DFT results

AlGaAs₂(100) [zincblende (110)] on top of ZnSnP₂(110) was studied in r²SCAN+rVV10, where its W_sep equals 1.98 J/m^2, its minimum distance across the interface equals 2.35 angstrom and its interfacial dipole equals -0.11 eV. Within r²SCAN, CuInZrSe₃ (space group Cmcm) is found to have an effective electron mass in the a direction of 0.27 m₀, an effective mass of electrons along the crystallographic c axis of 1.3 m₀ and an electron effective mass along b of 3.9 m₀. SrEuBi₄ (space group Amm2) was studied in r²SCAN+rVV10, where its largest spin magnetic moment in an atom-centered sphere equals 6.86 μB. Hf₂Fe₂Ir₂ZnAl (space group P-4m2) was studied in r²SCAN, where its Drude plasma frequency equals 3.36 eV, its rms Fermi velocity ⟨v_F²⟩^(1/2) equals 5.34 ×10⁵ m/s, its bulk resistivity × electron mean free path equals 24.8 ×10⁻¹⁶ Ω m², its minimum plasma energy ħω_p equals 0.98 eV, its maximum plasma frequency equals 4.06 eV and its ρλ product along the best axis equals 17.5 ×10⁻¹⁶ Ω m². Within r²SCAN + spin-orbit coupling, TiTaFe₂ (space group P4/mmm) is found to have a Fe orbital moment for magnetization along the c axis of 0.032 μB and an orbital moment μ_L of Fe for spins parallel to the a axis of 0.030 μB. Zr₃C₂O (131) (space group C2/m) (top layer Zr₃C₂O, then Zr₃C₂O) was studied in r²SCAN, where its isotropic part of the surface stress tensor (positive for tension) equals 2.7 N/m. Within r²SCAN, η-Ti3N2 (space group R-3m) is found to have an unscreened Drude plasma frequency ħω_p of 2.83 eV, a minimum unscreened plasma energy over polarizations of 2.53 eV, a lowest plasmon energy of 13.21 eV, a plasmonic figure of merit −ε′/ε″ at 633 nm of 0.10, a solar absorptance at zero transmittance of 41 % and a visible light transmittance of a 10 nm film of 24 %. SrNbO₂N (strontium niobium oxynitride) (space group Ima2) was studied in r²SCAN, where its largest electronic linear electro-optic coefficient r^el equals 4.16 pm/V. Within r²SCAN, Ca2Ir2ZnAl3 (space group Cm) is found to have an E_f of -0.7 eV per atom. Within r²SCAN with HSE06 band edges, a fluorine-for-oxygen substitution (F(O)) in α-bismuth tetratitanate (Wyckoff site 8f, x = 0.18, y = 0.26, z = 0.72) (remark: further charges may be stable) is found to have an E(0/+1) - E_VBM of 3.54 eV and an E_CBM - E(0/+1) of 0.06 eV. SrPd₄In₂Ga (space group R-3m) was studied in r²SCAN, where its colour parameter L* equals 80, its CIELAB a* equals 4, its CIELAB b* equals 18 and its chroma C* equals 18. Within r²SCAN+rVV10, W₂B(101) on top of In₂Si₂O₇(010) (remark: this method failed a lab check: work of separation) is found to have a W_sep of 2.85 J/m^2. MnCoIrSi (space group F-43m) was studied in r²SCAN, where its shear modulus equals 95 GPa and its Young modulus equals 252 GPa. Within r²SCAN+U shifted to the HSE06 gap, KNaFeO₃ (space group C2/c) is found to have an index of refraction at 30° to the a-axis for a wavelength of 589 nm of 1.87, a refractive index for 589 nm light polarised parallel to the b-axis of 2.23 and a refractive index (589 nm, 22° from c) of 2.42. H₂SO₄ (sulphuric acid) (space group C2/c) was studied in r²SCAN+rVV10, where its ΔE(VB1–VB2) equals 0.00 eV. Within r²SCAN+rVV10, NbNi₂S₃ (space group P2₁/m) is found to have a basal spacing of the crystal of 5.71 angstrom and a shortest interlayer contact distance d_min of 3.48 angstrom. F on O's site next to Si on Sc's site in cubic Sc2O3 (space group Ia-3) was studied in HSE06 (remark: shallow levels aren't counted), where its highest stable charge state equals 2 e and its most negative thermodynamically stable charge state equals -2 e. Within HSE06, Pb₂VO₂(SeO₃)₂Cl (space group P2₁) is found to have a calculated VBM–CBM gap of 2.4 eV. Measurements on Pb2VO2(SeO3)2Cl (monoclinic) find a band gap of 2.41 eV. Within r²SCAN, SrPd₄CuSn₂ (space group R-3m) is found to have an electronic density of states at the Fermi level N(E_F) of 0.46 per eV per atom. SrBi₅O₉ (space group P1) was studied in r²SCAN+rVV10, where its second-order elastic constant C44 equals 22.2 GPa, its second-order elastic constant C55 equals 16.6 GPa, its second-order elastic constant C66 equals 35.0 GPa, its second-order elastic constant C14 equals 3.6 GPa, its second-order elastic constant C15 equals 8.8 GPa and its second-order elastic constant C16 equals 2.2 GPa. Ba₃MnPaS₆ (space group R-3c) was studied in r²SCAN+rVV10, where its largest spin magnetic moment in an atom-centered sphere equals 4.31 μB and its energy of the lowest competing magnetic order relative to the lowest altermagnetic order equals -6.0 meV per magnetic atom. Within HSE06, YCo₂NiB (space group P4/mmm) (remark: doubtful: a missing or small moment may come from starting with too little spin, or none) is found to have a min. optical phonon freq. at Γ (imag. as negative) of 109.6 1/cm. Within r²SCAN, Nb₈Ru (100) (space group I4/mmm) (top layer 3 Nb, then Nb₂Ru) is found to have a surface formation energy of 2.8 J/m^2. La₇OsBr₁₂ (space group R-3) was studied in r²SCAN+rVV10, where its n-type DOS effective mass equals 1.2 m₀, its effective conduction band density of states (300 K) equals 3.4e+19 per cm³, its separation between the lowest conduction band and the next one of the same spin equals 0.19 eV, its spin splitting between the conduction band edges equals 0.17 eV, its m_h* equals 1.6 m₀ and its valence-band density-of-states effective mass equals 3.8 m₀.